First-principles data

Se₅Y₆ (C2/m) | r²SCAN+rVV10 | shear modulus 36.2 GPa | Young's modulus 94.1 GPa | Poisson ratio 0.30 | density 5.61 g/cm³ | hydrostatic bulk modulus 78.3 GPa | universal anisotropy index 1.2
CaLaNi10 (Pmmm) | r2SCAN | volume 13.7 Å³/atom
AsCd₂P₃Si₂ (C2) | r2SCAN | gap slope with pressure -29.5 meV/GPa | calculated gap slope with log volume 2.34 eV | calculated least direct gap slope with log volume 2.34 eV | hydrostatic bulk modulus 79.1 GPa
Ba₂AlNbO₆ (barium aluminum niobate) (Fm3̄m) | Meep, on r²SCAN with the gap of HSE06 | wire-grid extinction ratio at 193 nm 18.0 dB | wire-grid transmittance at 193 nm 29 %
MgMnW2O8 (P2), spins parallel | PBEsol+SOC | net magnetic moment 0.42 μB/atom
Ca3CrN3 (Cmcm), (110) surface, ending in Ca over N and Ca | r2SCAN | tensile surface stress averaged over directions -0.2 N/m
B₃V (R3̄m), on the lattice of WB3 | PET-OMat-S (machine-learned potential) (remark: without LO-TO splitting) | highest zone-center phonon frequency 880 cm-1
Sc2Te3 (Immm) | r²SCAN+rVV10 | density 5.24 g/cm³ | cohesive energy 4.59 eV/atom; vs experimental value: Sc2Te3 (hexagonal): density 5.29 g/cm³ (298 K); Sc2Te3 (phase not stated): cohesive energy 4.38 eV per atom (heats of formation)
brownmillerite Ca₂GaMnO₅ (Ima2) | r²SCAN+U | site moments (Mn) 3.38 μB
AlCu₃LaO₁₂Tc₃ (P2₁/m) | r²SCAN+U (remark: the magnetic order is undecided) | largest atomic moment 1.61 μB | magnetisation 0.17 T | lead of parallel spins over the best other order -166 meV per magnetic atom
bridgmanite (magnesium metasilicate) (Pnma) | r2SCAN | electron Frohlich coupling 2.01 | electron polaron binding 205 meV | electron polaron mass 0.66 m_e | mean longitudinal polar phonon 99 meV
Nb₂O₂₃Rb₄Si₈ (P1̄) | r2SCAN | nearest neighbours (Si–O) 1.58 Å | nearest neighbours (Nb–O) 1.76 Å | nearest neighbours (Rb–O) 2.92 Å
CoGe₄La₂Ni₃ (P4̄m2) | r2SCAN | states at the Fermi level per eV per atom of its element (La 5d) 0.66 | states at the Fermi level per eV per atom of its element (La 4f) 0.081 | states at the Fermi level per eV per atom of its element (Co 3d) 0.77 | states at the Fermi level per eV per atom of its element (Ni 3d) 0.51 | states at the Fermi level per eV per atom of its element (Ge 4s) 0.037 | states at the Fermi level per eV per atom of its element (Ge 4p) 0.34
largely disordered Ba₃Hf on a HfO₂ substrate, with 4.5 O/nm² at the interface | r2SCAN (remark: a learned potential made the glass; this method failed its lab check) | effective work function 3.519 eV
Li₃As (trilithium arsenide) (P6₃/mmc), neutral arsenic vacancy, 24-atom cell | r2SCAN (remark: doubtful: the moment doesn't fit the electron count, so bands are partly filled on this k-mesh) | net spin moment of the cell 0.852 μB | largest spin moment on one atom 0.008 μB
Ca₂Ru₀.₅Sb₁.₅O₇ (Fd3̄m), random-alloy phase | r2SCAN | mixing energy 7.9 meV/atom | interaction parameter 0.231 eV per shared site | density 5.15 g/cm³ | volume above Vegard's law 0.2 %
Bi₄F₂OSr₈(110) surface (I4/mmm) | r2SCAN | surface energy 0.57 J/m2
F₆InKSi (P312) | r2SCAN | electron density of states mass 0.89 m_e | effective density of conduction states at 300 K 2.1e+19 per cm³ | distance to the next conduction band 1.33 eV | hole mass 2.9 m_e | hole density of states mass 4.9 m_e | effective density of valence states at 300 K 2.7e+20 per cm³
AlCu₂Mo (P4/mmm) | SevenNet-l3i5 (machine-learned potential) | lowest optical phonon at the zone centre (negative if imaginary) 111.2 cm⁻¹
P₂S₆Ti (P4₂/m) | HSE06 | calculated band gap 1.86 eV
AgLa₂NiZn(001) surface (P2₁/m), 20.7 Å film | SG4 | work function 2.83 eV
zinc-blende cadmium(II) selenide(211) surface (F4̄3m) | r²SCAN+rVV10 | surface energy 0.61 J/m2
C12H12CuN12 (C2/c) | r²SCAN+rVV10 shifted to the HSE06 gap | refractive index at 589 nm (along b) 1.68 | refractive index at 589 nm (at 21° from a) 1.79 | refractive index at 589 nm (at 26° from c) 2.25
Ca₂Cl₅Rb (Immm), at 6 GPa | SCAN+rVV10 | volume 23.0 Å³/atom
Cr₂Cs₃HO₈ (C2/m) | r²SCAN shifted to the HSE06 gap | refractive index at long wavelengths 1.84 | electronic permittivity 3.40 | refractive index at 589 nm 1.90 | birefringence at long wavelengths 0.111 | birefringence at 589 nm 0.122 | Abbe number 21
Ca₄MgN₆Si₂ (Fddd) | r2SCAN | distance to the next valence band 0.06 eV
AsNbRu (F4̄3m) | r2SCAN | nearest neighbours (Nb–Ru) 2.57 Å | nearest neighbours (Ru–As) 2.57 Å
CaZnSn (P63mc) | PBEsol with spin–orbit coupling | electron phonon coupling lambda 0.11 | three lowest branches share of lambda 26 % | superconducting temperature 0.00 K | superconducting temperature anisotropic 0.00 K | Sommerfeld coefficient with phonon enhancement 0.93 mJ/(K² mol of formula units) | states of both spins at Fermi level 0.12 per eV per atom
BiCeLiS₄ (Imma) | r2SCAN | r2SCAN gap without the coupling 0.88 eV
In₀.₂₅Al₀.₀₆₂₅Ga₀.₆₈₇₅As/InP interface on InP(001) | HSE06 with spin–orbit coupling | electron barrier from the first layer into the second 0.177 eV | hole barrier from the first layer into the second 0.485 eV | calculated first layer's gap 0.722 eV | calculated second layer's gap 1.384 eV
Ba3MnSn2O9 (P-3m1), Bi substituting for Sn, 1 in 4 | WC (remark: doubtful: it includes the strain energy of another functional's geometry) | substitution energy 2.47 eV
Ba₅Mn₄O₂₁Y₈ (I4/m) | r²SCAN+U | bulk modulus 124 GPa